Computed values

We ran r2SCAN meta-GGA on Sr3Cu4Ge4 (Immm) and found that its unit cell volume is 444.2 Å³ and its number of formula units Z is 2.
When CrVO4-type InPO₄ is calculated with r2SCAN meta-GGA, the conventional cell volume (Z = 4) is 291.8 Å³ and the volume per atom is 12.16 Å³.
We ran DFT (PBE) on L12 Au3Ni (Pm-3m) and found that its unit cell volume is 64.78 Å³ and its number of atoms in the cell is 4.
When La₁₂AgAu₂Zn₆Al₃ (C2, No. 5) is calculated with r2SCAN meta-GGA, the unit cell volume is 1296 Å³, the number of atoms in the cell is 48 and the volume per atom is 27.00 Å³.
When Ni₃In₂Ge (P6/mmm, No. 191) is calculated with MACE-MPA-0 (machine-learned potential), the unit cell volume is 99.08 Å³, the number of formula units Z is 1 and the volume per atom is 16.51 Å³.
We ran MEAM (force field) on A15 Mo₃Pt and found that its volume of the unit cell is 117.0 Å³ and its number of formula units Z is 2.
We ran MACE-MPA-0+D3(BJ) (machine-learned potential) on y-Y₂Si₂O₇ and found that its unit-cell volume (Z = 2) is 286.9 Å³.
We ran DFT (PBEsol) on Ca₂SeTe (R3̄m, No. 166) and found that its volume of the unit cell (hexagonal axes, 12 atoms) is 337.2 Å³.
When CsCl-type NH₄Cl (P4̄3m, No. 215) is calculated with revPBE+D3, the volume of the unit cell (Z = 1) is 54.90 Å³ and the volume per atom is 9.150 Å³.
When ZnAl₂SiN₄ (I4̄2m, No. 121) is calculated with r2SCAN meta-GGA, the unit-cell volume is 165.1 Å³ and the number of formula units Z is 2.
When Ag₄TeS₅ (I4/m, No. 87) is calculated with r2SCAN meta-GGA, the unit cell volume is 388.2 Å³, the number of atoms in the cell is 20 and the volume per atom is 19.41 Å³.
We ran SevenNet-l3i5+D3(BJ) (machine-learned potential) on CdZn4S5 (P3m1) and found that its volume of the conventional unit cell (20 atoms) is 411.7 Å³ and its volume per atom is 20.58 Å³.
We ran GFN1-xTB (tight binding) on diamond cubic Si and found that its cell volume V (8 atoms) is 175.9 Å³.
When Sr₂CrNbO₆ (C2/m, No. 12) is calculated with MACE-MPA-0 (machine-learned potential) (remark: not the ground state), the conventional cell volume is 257.1 Å³ and the number of atoms in the cell is 20.
We ran DFT (PBE) on Sc₅GaN₆ (C2/m, No. 12) and found that its unit cell volume is 270.8 Å³ and its number of formula units Z is 2.
We ran DFT (PBE) on IrNiGe₄ (I4/mcm, No. 140) and found that its conventional cell volume (24 atoms) is 377.8 Å³.